Computed values

[PET-OMat-S (machine-learned potential)] Ca2PtAu (Fm-3m), Na substituting for Ca, 1 in 16: ΔE_sub = 1.1 eV
[DFT-HSE06] ZnMn₂GeO₆ (R3): ε_inf = 5.74, RI = 2.39, optical birefringence = 0.129, electronic zero-frequency reflectivity R(0) = 0.169, αel = 14.8 Å³ per formula unit
[DFT-r2SCAN] wurtzite ZnS (P6₃mc), temperature: 600 K: median mean free path of heat carriers = 140 nm, median group velocity of heat-carrying phonons = 2.7 km s⁻¹, median lifetime of the phonons responsible for heat conduction = 44 ps
[r²SCAN0] skutterudite EuRu₄Sb₁₂: ΔHf = -0.5 eV atom⁻¹
[r²SCAN+rVV10 shifted to the HSE06 gap] Ba₃CaP₂Cl₂ (Cm): calculated optical absorption onset relative to Eg = 0.07 eV, E_onset (direct absorption, α = 10/μm) = 2.43 eV, direct absorption coefficient at 589 nm = 3.6 per μm, photovoltaic efficiency limit of a 0.5 μm film from direct optical transitions = 22.3 %
[r²SCAN+U] FeF₂ (iron fluoride) (Pbcn): electric field gradient Vzz at Fe = 19.6 ×10²¹ V/m², asymmetry parameter η of the Fe EFG tensor = 0.11, electric field gradient Vzz at F = -6.59 ×10²¹ V/m², asymmetry parameter η of the F EFG tensor = 0.57
[DFT-r2SCAN] Ag₄Hf₃S₈ (silver hafnium sulfide) (P2₁3): total magnetic moment per atom = 0.0 μB/atom
[r²SCAN+rVV10] Ba-Sr-Rh-Ga compound BaSrRhGa (R3m): relaxation strain of the exfoliated layer = 1.3 %, bulk interlayer spacing = 8.47 angstrom, distance of closest approach between atoms of different layers = 4.86 angstrom
[rMGGAC] Si2CGe (P63mc): DOS within ~0.2 eV of EF = 0.116 states/eV per atom
[DFT-r2SCAN] Ca₃Au₂Si₃ (calcium gold silicide) (Cmcm): mean ε2 over 800–2500 nm (interband only, no Drude term) = 17
[DFT-PBEsol] AuCuCl₆ (gold copper chloride) (R3̄): V/N = 22 Å3/atom
[DFT-r2SCAN] Au₃Sn₂Ge₃As₆ (I4̄3m): ΔHf = -0.1 eV atom⁻¹